Simulation summary

compound & symmetry & system & functional & remark & result \\
\hline
Sr3Ca4Au4 & Immm & - & r2SCAN meta-GGA & - & average QTAIM atomic volume of Sr 22.7 Å3; average QTAIM atomic volume of Ca 17.7 Å3; average QTAIM atomic volume of Au 50.0 Å3 \\
SrPbLa2Ni2Ru2O12 & P1 & - & r2SCAN meta-GGA & - & max. atomic moment 1.62 μ_B; saturation magnetization 0.00 T; magnetic energy difference ΔE = E_other − EFM (lowest-energy other order) -21 meV per magnetic atom \\
lutetium cobalt nickel silicide (Lu2Co3NiSi4) & Ibam & Ibam ordered phase, 50% dissimilar pairs & r2SCAN+rVV10 & doubtful: it includes the strain energy of another functional's geometry & formation energy from the elements -0.8 eV/atom \\
gallium telluride (Ga2Te3) & Cc & - & the Wannier-Mott model (on r2SCAN's masses and permittivity) & by the Wannier-Mott model & calculated exciton binding energy Eb accounted for in the optical band gap 0.02 eV \\